Simulation summary

1. Ni6GeB2 [Immm, No. 71]: DFT-r2SCAN unit cell volume 347.4 Å³, number of atoms in the cell 36, volume per atom 9.650 Å³
2. IrNi2Si6 [P-3m1]: DFT-PBEsol unit cell volume (Z = 1) 124.3 Å³
3. Ta3RhFe2Al3 [P-62m]: DFT-r2SCAN unit cell volume (9 atoms) 131.1 Å³
4. Al2Au2U [Cmme, No. 67]: DFT (LDA) (remark: not the ground state) unit cell volume 371.8 Å³, number of atoms in the cell 20, volume per atom 18.59 Å³